Compound  Space group  Functional  Result
ScRuPtAl  Pmmm  r2SCAN meta-GGA  Drude plasma energy ħΩ_p 3.24 eV; RMS Fermi velocity 5.83 ×10⁵ m/s; electrical resistivity times electron MFP 29.7 ×10⁻¹⁶ Ω m²; smallest intraband plasma frequency 2.82 eV; plasma frequency along the direction where it is highest 3.67 eV; best-axis ρλ 25.8 ×10⁻¹⁶ Ω m²
tetragonal EuCo2P2 (europium cobalt phosphide)  #139  r2SCAN meta-GGA  Drude plasma energy ħΩ_p 3.93 eV; RMS Fermi velocity 3.83 ×10⁵ m/s; electrical resistivity times electron MFP 13.2 ×10⁻¹⁶ Ω m²; smallest intraband plasma frequency 3.54 eV; plasma frequency along the direction where it is highest 4.10 eV; best-axis ρλ 11.8 ×10⁻¹⁶ Ω m²
cubic Y12Ni6Ga intermetallic  #204  r2SCAN meta-GGA  Drude plasma energy ħΩ_p 1.56 eV; RMS Fermi velocity 1.56 ×10⁵ m/s; electrical resistivity times electron MFP 34.8 ×10⁻¹⁶ Ω m²; degree of transport spin polarisation -11 %
tetragonal Ba2MgIn7 intermetallic  #115  r2SCAN meta-GGA  Drude plasma energy ħΩ_p 3.69 eV; RMS Fermi velocity 7.68 ×10⁵ m/s; electrical resistivity times electron MFP 29.4 ×10⁻¹⁶ Ω m²; smallest intraband plasma frequency 2.13 eV; plasma frequency along the direction where it is highest 4.26 eV; best-axis ρλ 22.8 ×10⁻¹⁶ Ω m²
monoclinic CoTiSe4 (cobalt titanium selenide)  #10  r2SCAN+rVV10  Drude plasma energy ħΩ_p 2.67 eV; RMS Fermi velocity 3.50 ×10⁵ m/s; electrical resistivity times electron MFP 26.2 ×10⁻¹⁶ Ω m²; smallest intraband plasma frequency 1.04 eV; plasma frequency along the direction where it is highest 3.78 eV; best-axis ρλ 14.7 ×10⁻¹⁶ Ω m²
YbRuIrGe2  I-4m2  r2SCAN meta-GGA  Drude plasma energy ħΩ_p 3.55 eV; RMS Fermi velocity 3.23 ×10⁵ m/s; electrical resistivity times electron MFP 16.2 ×10⁻¹⁶ Ω m²; smallest intraband plasma frequency 3.17 eV; plasma frequency along the direction where it is highest 4.21 eV; best-axis ρλ 11.0 ×10⁻¹⁶ Ω m²
orthorhombic Mg3NiIr2 intermetallic  #65  r2SCAN meta-GGA  Drude plasma energy ħΩ_p 5.37 eV; RMS Fermi velocity 6.65 ×10⁵ m/s; electrical resistivity times electron MFP 11.8 ×10⁻¹⁶ Ω m²; smallest intraband plasma frequency 4.64 eV; plasma frequency along the direction where it is highest 6.01 eV; best-axis ρλ 9.40 ×10⁻¹⁶ Ω m²
rhombohedral VMo4 intermetallic  #166  r2SCAN meta-GGA  Drude plasma energy ħΩ_p 7.02 eV; RMS Fermi velocity 7.63 ×10⁵ m/s; electrical resistivity times electron MFP 7.99 ×10⁻¹⁶ Ω m²; smallest intraband plasma frequency 6.94 eV; plasma frequency along the direction where it is highest 7.06 eV; best-axis ρλ 7.74 ×10⁻¹⁶ Ω m²
orthorhombic Sr4AgGa3 intermetallic  #25  r2SCAN meta-GGA  Drude plasma energy ħΩ_p 2.77 eV; RMS Fermi velocity 3.30 ×10⁵ m/s; electrical resistivity times electron MFP 22.7 ×10⁻¹⁶ Ω m²; smallest intraband plasma frequency 1.46 eV; plasma frequency along the direction where it is highest 3.36 eV; best-axis ρλ 15.7 ×10⁻¹⁶ Ω m²
ZrCu4  I4/m  r2SCAN meta-GGA  Drude plasma energy ħΩ_p 3.92 eV; RMS Fermi velocity 4.19 ×10⁵ m/s; electrical resistivity times electron MFP 15.2 ×10⁻¹⁶ Ω m²; smallest intraband plasma frequency 3.54 eV; plasma frequency along the direction where it is highest 4.58 eV; best-axis ρλ 11.3 ×10⁻¹⁶ Ω m²
monoclinic W3Al2Si4 (tungsten aluminum silicide)  #5  r2SCAN meta-GGA  Drude plasma energy ħΩ_p 2.80 eV; RMS Fermi velocity 3.29 ×10⁵ m/s; electrical resistivity times electron MFP 24.2 ×10⁻¹⁶ Ω m²; smallest intraband plasma frequency 2.08 eV; plasma frequency along the direction where it is highest 3.68 eV; best-axis ρλ 16.3 ×10⁻¹⁶ Ω m²
orthorhombic TbIr2B2 (terbium iridium boride)  #70  r2SCAN meta-GGA  Drude plasma energy ħΩ_p 4.17 eV; RMS Fermi velocity 4.95 ×10⁵ m/s; electrical resistivity times electron MFP 15.2 ×10⁻¹⁶ Ω m²; smallest intraband plasma frequency 3.50 eV; plasma frequency along the direction where it is highest 5.14 eV; best-axis ρλ 10.1 ×10⁻¹⁶ Ω m²